First-principles data

MnBr2F8 (P-1) by r²SCAN+rVV10 -> unit cell volume 157.8 Å³, number of formula units Z 1, volume per atom 14.35 Å³
CaCo₅ intermetallic (P6/mmm) by DFT (PBEsol) -> unit cell volume 79.61 Å³, number of formula units Z 1
CMn₄P (I422) by DFT (PBEsol) -> unit cell volume 112.6 Å³, number of formula units Z 2
HfPt₅ intermetallic (P2/m) by DFT (PBEsol) -> unit cell volume (Z = 1) 93.64 Å³
rock-salt AgCl (Fm3̄m) by DFT (PBE) -> unit cell volume 176.1 Å³, number of atoms in the cell 8, volume per atom 22.02 Å³
CHf₄N₃ (Cmmm) by PET-MAD-S 1.6 (machine-learned potential) -> unit cell volume 189.9 Å³, number of atoms in the cell 16, volume per atom 11.87 Å³
bismutocolumbite (BiNbO₄) by DFT (PBEsol) -> unit cell volume (Z = 4) 331.4 Å³
CoH₂O₂ (C2/m) by r²SCAN+U+rVV10 -> unit cell volume (Z = 2) 78.90 Å³
C₂SiTi (P3m1) by DFT (PBEsol) -> unit cell volume 92.68 Å³, number of atoms in the cell 8
yttrium molybdenum oxide YMoO₄ (C2/c) by DFT (PBEsol) -> unit cell volume (24 atoms) 285.8 Å³
indium scandium aluminum oxide In₂ScAlO₆ (P4/mmm) by DFT (PBE) -> unit cell volume 118.8 Å³, number of atoms in the cell 10
wurtzite ClCu (P6₃mc) by r2SCAN meta-GGA -> unit cell volume (Z = 2) 76.93 Å³